Calculations on Au$_3$SrBa$_7$ (Cm, no. 8) with r²SCAN+rVV10 yield an E$_{hull}$ of 19 meV atom⁻¹, a crystal binding energy relative to isolated atoms of 3.05 eV per atom, a density of states at the Fermi energy of 0.72 per eV per atom, a band value of the electronic specific heat coefficient of 18.7 mJ/(mol K²), a volumetric mass density of 4.87 g/cm³ and a formation enthalpy with spin-orbit coupling of -0.418 eV per atom. Calculations on Pu$_2$NiCaN$_4$ (Cmcm, no. 63) with DFT (r2SCAN) yield an E$_{hull}$ of 37 meV atom⁻¹, a crystal binding energy relative to isolated atoms of 5.15 eV per atom, a density of states at the Fermi energy of 0.25 per eV per atom, a band value of the electronic specific heat coefficient of 4.80 mJ/(mol K²), a volumetric mass density of 9.51 g/cm³ and a formation enthalpy with spin-orbit coupling of -1.155 eV per atom. With DFT (r2SCAN), we obtain for Ag$_2$Cu$_{15}$La$_2$ (R$\bar{3}$m, no. 166) an E$_{hull}$ of 45 meV atom⁻¹, a crystal binding energy relative to isolated atoms of 3.86 eV per atom, a density of states at the Fermi energy of 0.53 per eV per atom, a band value of the electronic specific heat coefficient of 23.6 mJ/(mol K²) and a volumetric mass density of 8.65 g/cm³. Calculations on Mn4Pt15Ga (P4/mmm) with DFT (r2SCAN) yield an E$_{hull}$ of 6 meV atom⁻¹, a crystal binding energy relative to isolated atoms of 5.55 eV per atom, a density of states at the Fermi energy of 0.74 per eV per atom, a band value of the electronic specific heat coefficient of 34.6 mJ/(mol K²), a volumetric mass density of 17.87 g/cm³ and a formation enthalpy with spin-orbit coupling of -0.477 eV per atom. With DFT (r2SCAN), we obtain for Au$_6$YCa (C2/m, no. 12) an E$_{hull}$ of 54 meV atom⁻¹, a crystal binding energy relative to isolated atoms of 3.98 eV per atom, a density of states at the Fermi energy of 0.35 per eV per atom, a band value of the electronic specific heat coefficient of 6.72 mJ/(mol K²), a volumetric mass density of 13.69 g/cm³ and a formation enthalpy with spin-orbit coupling of -0.628 eV per atom. Calculations on Mg$_4$YSr$_3$ (P4/mmm, no. 123) with DFT (r2SCAN) yield an E$_{hull}$ of 41 meV atom⁻¹, a crystal binding energy relative to isolated atoms of 2.09 eV per atom, a density of states at the Fermi energy of 0.83 per eV per atom, a band value of the electronic specific heat coefficient of 15.60 mJ/(mol K²) and a volumetric mass density of 2.72 g/cm³. Calculations on Ga$_3$FeHf$_3$ (C2/m, no. 12) with DFT (r2SCAN) yield an E$_{hull}$ of 56 meV atom⁻¹, a crystal binding energy relative to isolated atoms of 5.08 eV per atom, a density of states at the Fermi energy of 0.44 per eV per atom, a band value of the electronic specific heat coefficient of 7.21 mJ/(mol K²), a volumetric mass density of 10.87 g/cm³ and a formation enthalpy with spin-orbit coupling of -0.466 eV per atom. Calculations on GaIn$_5$Mg$_6$ (Cmmm, no. 65) with DFT (r2SCAN) yield an E$_{hull}$ of 14 meV atom⁻¹, a crystal binding energy relative to isolated atoms of 2.22 eV per atom, a density of states at the Fermi energy of 0.37 per eV per atom, a band value of the electronic specific heat coefficient of 10.3 mJ/(mol K²) and a volumetric mass density of 4.97 g/cm³.